Calculated properties

We ran r2SCAN+U on CaLaFeMoO$_{6}$ in P2$_{1}$ and found that its total magnetic moment is 3.0 μB per formula unit.
We ran r²SCAN on β-Mg$_{2}$SiO$_{4}$ and found that its total magnetization per formula unit is 0.00 μB.
When HfOsB in P$\bar{6}$2m is calculated with r²SCAN, the total magnetic moment per formula unit is 0.00 μB.
When SiH2F2 in P-43m is calculated with rev-vdW-DF2, the magnetic moment per formula unit is 0.00 μB.
When Li$_{2}$CoSnO$_{4}$ in C2 is calculated with r2SCAN+U, the total spin moment is 0.00 μB per formula unit.
We ran PBE+U on Mn3Bi2O8 in Cmce (remark: another spin order may be lower) and found that its total magnetic moment per formula unit is 11.00 μB.
When CsIn(CO$_{3}$)$_{2}$ in C2/c is calculated with r²SCAN, the total spin moment is 0.00 μB/formula unit.
When SrLaBiTe in P4/mmm is calculated with r2SCAN+rVV10, the total magnetic moment is 0.00 μB/formula unit.
When TiNiBe2 in R-3m is calculated with r²SCAN, the total magnetization per formula unit is 0.73 μB.
When B2 CoHf is calculated with HSE12, the net magnetic moment is 1.00 μB per formula unit.
We ran r²SCAN on HfTa$_{4}$C$_{4}$N in I4/m and found that its total magnetic moment is 0.00 μB per formula unit.
We ran r2SCAN+rVV10 on CdZnGa$_{3}$As$_{3}$Se$_{2}$ in Cm and found that its total magnetic moment is 0.00 μB per formula unit.
When La$_{3}$MnRuS$_{7}$ in P2$_{1}$ is calculated with r²SCAN, the net moment is 0.00 μB/formula unit.
When Rh2CoPb in I4/mmm is calculated with GGA-PBEsol (remark: another spin order may be lower), the magnetic moment per formula unit is 2.24 μB.
When Ti$_{5}$B$_{6}$ in Cmmm is calculated with r²SCAN, the magnetic moment is 0.00 μB/formula unit.
When Sr4Ir6O19 in I23 is calculated with GGA-PBEsol, the total spin moment is 0.00 μB per formula unit.
When CsNdZnTe3 in Cmcm is calculated with r2SCAN+rVV10 (remark: 4f moments left out), the magnetic moment is 0.00 μB per formula unit.
We ran WC on PdNi$_{4}$ in C2/m (remark: another spin order may be lower) and found that its magnetic moment is 2.97 μB/formula unit.
When Cs$_{3}$PO$_{4}$ in Imm2 is calculated with r²SCAN, the magnetic moment is 0.00 μB/formula unit.
We ran GGA-PBEsol on Cu$_{3}$AlNi$_{2}$ in P3m1 (remark: doubtful) and found that its net magnetic moment is 0.31 μB per formula unit.
We ran GGA-PBEsol on ScZrRh$_{5}$P$_{2}$ in P4/mmm and found that its magnetic moment is 0.00 μB/formula unit.
We ran r2SCAN+U on Lu$_{2}$Mn$_{2}$O$_{7}$ in Fd$\bar{3}$m and found that its net magnetic moment is 6.00 μB/formula unit.
When Ta$_{4}$InB$_{4}$ in Immm is calculated with r²SCAN, the net moment is 0.00 μB/formula unit.
When FePdMn$_{2}$N in P4/mmm is calculated with optB88-vdW+SOC (remark: another spin order may be lower), the magnetic moment is 7.64 μB per formula unit.
We ran GGA-PBEsol on CsTaS$_{3}$ in P2$_{1}$2$_{1}$2$_{1}$ and found that its total spin moment per formula unit is 0.00 μB.
We ran r²SCAN on LaRh$_{6}$Si$_{4}$ in P$\bar{6}$m2 and found that its magnetic moment is 0.00 μB per formula unit.
We ran r²SCAN on PuRu3C in Pm-3m (remark: other calculations of this phase find no net moment) and found that its net magnetic moment is 4.01 μB/formula unit.
When La$_{3}$IrO$_{6}$ in P2$_{1}$/c is calculated with HSE, the magnetic moment is 0.00 μB/formula unit.
We ran r²SCAN on Ti$_{6}$Ga$_{2}$H in Fm$\bar{3}$m and found that its total spin moment per formula unit is 0.00 μB.
When Cs$_{2}$Co$_{3}$S$_{4}$ in P6$_{3}$/mmc is calculated with r²SCAN, the total magnetic moment per formula unit is 0.00 μB.
When InSiS$_{3}$ in P$\bar{3}$1m is calculated with optB86b-vdW, the total magnetic moment is 0.00 μB/formula unit.
We ran r²SCAN on CsAgAu$_{2}$Te$_{2}$ in C2/m and found that its total magnetic moment is 0.00 μB per formula unit.